LDA predicts that SnGe₃Te₄ (R3m, #160) has a cell volume (hexagonal axes) of 642.6 Å³ and a number of formula units Z of 3.
r²SCAN gives Ni₃RhRu (Cm, #8) a cell volume (Z = 2) of 117.8 Å³.
LDA predicts that cubic aluminium nitride (F4̄3m, #216) has a cell volume of 81.84 Å³ and a number of formula units Z of 4.
r²SCAN predicts that NaSi₂BO₆ (C2, #5) has a cell volume of 474.8 Å³ and a number of atoms in the cell of 40.
MACE-MPA-0 (machine-learned potential) predicts that NiCo₂Pt (P3m1, #156) has a cell volume of 50.02 Å³ and a number of atoms in the cell of 4.
LDA predicts that Al₃Mg (Fmmm, #69) has a cell volume of 273.6 Å³ and a number of formula units Z of 4.
PET-OMAD-S (machine-learned potential) gives Hf2MoNb2N5 (I4mm) a cell volume (Z = 2) of 215.5 Å³.
r2SCAN+rVV10 predicts that thorium nitride iodide (ThNI) (P3̄m1, #164) has a cell volume of 166.4 Å³ and a number of formula units Z of 2.